Simulation summary

Calculations on tetragonal CuPtZr4 (P4/mmm) with r2SCAN+rVV10 yield a conventional cell volume (6 atoms) of 117.2 Å³.
Calculations on hexagonal Co2MoRu3 (P-6m2) with DFT-PBEsol yield a unit cell volume (Z = 1) of 76.52 Å³.
Calculations on orthorhombic IrO3Sr2 (Immm) with DFT-HSE06 yield a unit-cell volume (12 atoms) of 180.7 Å³ and a volume per atom of 15.06 Å³.
Calculations on orthorhombic C2VW (Pmm2) with DFT-PBEsol yield a unit cell volume (4 atoms) of 38.73 Å³ and a volume per atom of 9.682 Å³.
With DFT-PBEsol, we obtain for ZrNi4Ga (F-43m) a volume of the unit cell of 301.4 Å³, a number of atoms in the cell of 24 and a volume per atom of 12.56 Å³.
Calculations on Ba2CuO2Br (R-3m) with DFT (LDA) yield a volume of the conventional unit cell (hexagonal axes, 18 atoms) of 443.2 Å³.
Calculations on triclinic As4Be4Ge3P2Sb2Si (P1) with DFT-PBEsol yield a unit cell volume of 320.6 Å³ and a number of atoms in the cell of 16.
Calculations on orthorhombic Ag2GeSTe2 (Cmc21) with DFT-HSE06 yield a unit cell volume (Z = 4) of 676.3 Å³.